Computed values

TaRu2Be (Fm-3m) by Eliashberg theory (on r2SCAN's linear response, with PBEsol's spin-orbit correction) -> λ⟨ω²⟩ 301 meV², r2SCAN logarithmically averaged phonon energy ħω_log, with the spin-orbit coupling correction if any 19.0 meV